{"compound": "FeGaIrO6", "space_group": "P-31c", "method": "r²SCAN+U", "vibrational entropy (50 K) [J/(mol K)]": 7.2, "vibrational entropy (100 K) [J/(mol K)]": 32.4, "vibrational entropy (200 K) [J/(mol K)]": 96.3, "vibrational entropy (298 K) [J/(mol K)]": 155.7, "vibrational entropy (600 K) [J/(mol K)]": 288.0, "vibrational entropy (1000 K) [J/(mol K)]": 396.9}
{"compound": "monoclinic FePtSe₄ (iron platinum selenide)", "space_group": "P2₁/c, no. 14", "system": "in the FeNiSe₄ lattice", "method": "PBEsol+DMFT", "electronic heat capacity coefficient γ [mJ/(mol K²)]": 12.882}
{"compound": "hexagonal intermetallic Y₅Sn₄", "space_group": "P6₃/mcm, no. 193", "method": "r²SCAN", "energy above hull [meV/atom]": 70, "cohesive energy [eV/atom]": 4.56, "states at Fermi level [per eV per atom]": 0.55, "unenhanced Sommerfeld coefficient [mJ/(mol K²)]": 11.70, "density [g/cm³]": 6.14, "formation energy with spin-orbit coupling [eV/atom]": -0.824}
{"compound": "monoclinic intermetallic NiAu₂Zn₂", "space_group": "C2/m, no. 12", "system": "(001) surface, 5.3 Å thin film", "method": "PBEsol+DMFT", "electronic heat capacity coefficient γ [mJ/(mol K²)]": 6.115}